Computed values

At the PET-OMat-S (machine-learned potential) level, HgS3SeZn3 [No. 156] shows a cell volume V of 180.4 Å³ and a number of formula units Z of 1.
According to r²SCAN+rVV10, S2Ta [No. 187] has a unit cell volume of 234.6 Å³ and a number of formula units Z of 4.
According to SevenNet-0 (machine-learned potential), AlInO3 [No. 74] has a unit cell volume of 206.6 Å³ and a number of formula units Z of 4.
At the DFT-PBEsol level, Cu2IrRh4 [No. 44] shows a unit-cell volume of 183.0 Å³ and a number of formula units Z of 2.
At the hybrid DFT (HSE06) level, AuInNiSn [No. 156] shows a conventional cell volume of 78.29 Å³, a number of formula units Z of 1 and a volume per atom of 19.57 Å³.
At the WC level, Ag2LaMg [No. 225] shows a unit cell volume of 365.7 Å³ and a number of atoms in the cell of 16.
At the r²SCAN+rVV10 level, CaI2 [No. 166] shows a unit-cell volume (hexagonal axes) of 725.4 Å³ and a number of formula units Z of 6.
At the DFT (r2SCAN) level, spinel CdCr2Se4 [No. 227] shows a conventional cell volume (56 atoms) of 1263 Å³ and a volume per atom of 22.56 Å³.
According to RPBE, Br2PPb2Rb [No. 187] has a cell volume V (Z = 1) of 213.2 Å³.
At the PET-MAD-S 1.6 (machine-learned potential) level, cubic BaZrO3 [Pm-3m] shows a unit cell volume (Z = 1) of 74.21 Å³.
According to hybrid DFT (HSE06), O4TiZn2 [No. 74] has a cell volume V of 303.3 Å³ and a number of formula units Z of 4.
At the DFT-PBEsol level, Pb2SeSnTe2 [No. 164] shows a cell volume V of 184.7 Å³, a number of formula units Z of 1 and a volume per atom of 30.79 Å³.
According to SevenNet-l3i5 (machine-learned potential), AlAsB3N3 [No. 6] has a unit cell volume (8 atoms) of 84.84 Å³ and a volume per atom of 10.60 Å³.
At the DFT-PBEsol level, CuFe2RuSi4Sr2 [No. 21] (remark: doubtful) shows a unit cell volume (20 atoms) of 335.4 Å³ and a volume per atom of 16.77 Å³.
At the HISS level, Cr6SiSn [No. 200] shows a unit-cell volume (8 atoms) of 98.69 Å³.
According to DFT (r2SCAN), F6HfZn [No. 148] has a unit-cell volume (hexagonal axes, 24 atoms) of 348.0 Å³.
According to DFT (r2SCAN), CuPd2Ti [No. 139] has a unit-cell volume of 112.5 Å³ and a number of formula units Z of 2.
At the optB88-vdW level, GeVW [No. 129] shows a volume of the conventional unit cell (Z = 2) of 89.16 Å³ and a volume per atom of 14.86 Å³.
At the r²SCAN+rVV10 level, C8H30N4O24Sc2 [No. 2] shows a unit cell volume of 618.8 Å³ and a number of formula units Z of 1.
According to PET-OMat-S (machine-learned potential), Ni2MnSb [Pm-3m] has a cell volume (Z = 4) of 229.9 Å³ and a volume per atom of 14.37 Å³.
According to DFT (r2SCAN), Li2MgTl [No. 225] has a cell volume V (Z = 4) of 301.4 Å³.
At the DFT-PBEsol level, BC2Pd2 [No. 139] shows a unit cell volume of 101.7 Å³, a number of formula units Z of 2 and a volume per atom of 10.17 Å³.
At the DFT (r2SCAN) level, CaGaRuSr [No. 6] shows a cell volume of 249.2 Å³, a number of atoms in the cell of 8 and a volume per atom of 31.15 Å³.
According to GFN1-xTB (tight binding), Sn3Si5 [Amm2] has a unit cell volume (16 atoms) of 406.0 Å³ and a volume per atom of 25.38 Å³.
At the DFT (r2SCAN) level, AlAs3BiGa3 [No. 160] shows a unit cell volume (hexagonal axes, 24 atoms) of 598.4 Å³.
According to hybrid DFT (HSE06), SZr [No. 186] has a conventional cell volume of 85.64 Å³ and a number of atoms in the cell of 4.
At the MACE-MPA-0 (machine-learned potential) level, Mg2O8V3 [No. 12] shows a unit-cell volume of 289.5 Å³ and a number of formula units Z of 2.
According to DFT (r2SCAN), AgInSn [No. 26] has a unit cell volume of 139.6 Å³ and a number of atoms in the cell of 6.
According to DFT-PBEsol, Sc2RhZn3 [R-3m] has a volume of the conventional unit cell (hexagonal axes, 18 atoms) of 286.2 Å³.
At the rev-vdW-DF2 level, HOTl [No. 166] shows a cell volume (hexagonal axes) of 969.8 Å³ and a number of atoms in the cell of 54.
According to DFT (r2SCAN), Ta2NbMo3 [P4/mmm] has a unit cell volume of 99.79 Å³, a number of formula units Z of 1 and a volume per atom of 16.63 Å³.
At the r²SCAN+rVV10 level, ClIn3P2S [No. 31] shows a volume of the unit cell of 374.8 Å³ and a number of formula units Z of 2.